With r2SCAN-L, we obtain for the point defect V_Au⁰ in LaPdAuAg (R3m, No. 160) (32-atom cell) an average DOS within approximately ±0.4 eV of the Fermi level of 0.427 states/eV per atom.
With hybrid DFT (HSE06), we obtain for NbIrCo4 (F-43m) (remark: doubtful: the run may have ended in a false, metastable or unconverged electronic or spin state) an average DOS within approximately ±0.4 eV of the Fermi level of 0.452 states/eV per atom, a spin polarization around the Fermi energy of -74.52 % and a max. atomic spin moment ms of 2.204 μ_B.